r²SCAN gives TiCu on ZnO(0001) an areal energy density of the interface of -3.31 J/m².
r²SCAN predicts that a RhO2/AlGaN2 (0001) Schottky contact has an areal energy density of the interface of -3.53 J/m².